First-principles data

* BaBi2B4O10 [P21/c]: HSE06 hybrid DFT calculated E_g^dir 4.74 eV, calculated E_g (with SOC) 4.29 eV, calculated E_g^dir (with SOC) 4.33 eV
* VCo2Ni intermetallic [P4/mmm, tetragonal]: r2SCAN meta-GGA V 3d electron count per atom (filled states) 3.9, DOS-weighted average of E − E_F over occupied V 3d states -3.04 eV, Co 3d electron count per atom (filled states) 7.8, DOS-weighted average of E − E_F over occupied Co 3d states -2.61 eV, Ni 3d electron count per atom (filled states) 8.8, DOS-weighted average of E − E_F over occupied Ni 3d states -2.68 eV
* ZrPdZn intermetallic [Cmcm, orthorhombic]: r2SCAN meta-GGA 450 nm reflectance 50 %, 550 nm reflectance 48 %, 633 nm reflectance 55 %, 650 nm reflectance 55 %
* hexagonal Na3Sb [P63/mmc], holes: HSE06 with spin–orbit coupling peak relaxation-time-normalized power factor at 300 K with S at least 100 μV K⁻¹ in absolute value 6.0 ×10¹⁰ W/(m K² s)
* strontium lanthanum iron oxide Sr2LaFe3O9 [P-3m1, trigonal]: DFT (PBEsol) magnetic moment 0.64 μB per atom
* Pb2Cu(OH)2Br3 [I41/acd]: r2SCAN+rVV10 formation energy relative to the convex hull 3 meV per atom, atomisation energy per atom 3.55 eV per atom, ρ 6.35 g/cm^3, formation energy E_f calculated with spin–orbit coupling (SOC) -0.969 eV per atom
* zinc zirconium oxide ZnZrO3 [R3c, rhombohedral]: r2SCAN meta-GGA volume 11.7 Å^3/atom
* SrRhGa3 intermetallic [I4mm, tetragonal]: r2SCAN meta-GGA phonon-limited basal-plane resistivity at 300 K 24.36 μΩ cm, phonon-induced electrical resistivity in the c direction at 300 K 38.57 μΩ cm, electron-phonon coupling strength λ 0.714, mean free path l_e of conduction electrons at 300 K 4.825 nm
* La3Ag5Zn6 intermetallic [Immm, orthorhombic]: r2SCAN meta-GGA width of the energy range where the principal components of Re ε differ in sign 0.00 eV, absorptive part ε_2 of the interband dielectric function averaged from 800 to 2500 nm 51
* aluminum nitride AlN, interstitial nitrogen next to interstitial nitrogen: r2SCAN meta-GGA (remark: the host may rearrange around N_i–N_i(-4); N_i–N_i(-4) may not be converged) metastable (-3/-4) CTL above the VBM 4.01 eV
* Sc5TiAl4 [P4/mmm]: r2SCAN meta-GGA calculated energy band gap 0.00 eV
* 2H-S2Sn [P-3m1, trigonal], conduction electrons: HSE06 with spin–orbit coupling maximum S²σ/τ at 300 K 21 ×10¹⁰ W/(m K² s), maximum S²σ/τ at 600 K 53 ×10¹⁰ W/(m K² s), maximum S²σ/τ at 900 K 84 ×10¹⁰ W/(m K² s)
* LaMg4Co [Pmma], (101) surface, ending in half a plane of Mg over La: r2SCAN meta-GGA work function 3.13 eV
* CsKCd2As2 [P3m1]: rSCAN calculated energy band gap 0.00 eV
* lead magnesium chloride PbMg2Cl6 [P-31m, trigonal]: r2SCAN+rVV10 shear modulus μ 16.3 GPa, tensile modulus 43.2 GPa, Poisson coefficient 0.32, ρ 3.49 g/cm^3, bulk modulus 40.3 GPa, elastic anisotropy (universal index) 1.3
* Ga5Sn intermetallic [Immm, orthorhombic]: r2SCAN meta-GGA real part of the dielectric constant at a wavelength of 633 nm -48, imaginary part of the dielectric constant at a wavelength of 633 nm 25
* CoPt4Cu intermetallic [P4/mmm, tetragonal]: r2SCAN meta-GGA compression modulus 240 GPa
* SSbY2 [R-3m, rhombohedral]: r2SCAN+rVV10 absorptive part ε_2 of the interband dielectric function averaged from 800 to 2500 nm 10
* C8H8BiCl3N4 [P-1, triclinic]: r2SCAN+rVV10 hole density-of-states effective mass 2.9 m0, effective density of states in the valence band at 300 K 1.2e+20 per cm³, E(VB) − E(VB−1) 0.18 eV
* titanium tin oxide TiSnO4 [I4_1md, tetragonal], aluminum replacing titanium: DD-RSH-CAM (remark: further charges may be stable) (0/-1) CTL above the VBM 1.33 eV, (0/-1) CTL below the CBM 3.22 eV
* vanadium lead oxide VPbO2 [R-3m, rhombohedral], +2% uniaxial strain along [11-20]: PBEsol+SOC magnetic moment 0.44 μB per atom
* hafnium zirconium niobium sulfide Hf2ZrNbS8 [P3m1, trigonal], at 8 GPa: PBEsol+DMFT maximum PM-phase persistent d-shell moment 0.192 μ_B, largest unscreened (instantaneous) d-shell local moment 1.682 μ_B, m*/m_band 1.147
* CuF4NO [C2/m, monoclinic]: r2SCAN+rVV10 volume 11.7 Å^3/atom
* TiRh2 [C2/m]: r2SCAN meta-GGA volume 14.3 Å^3/atom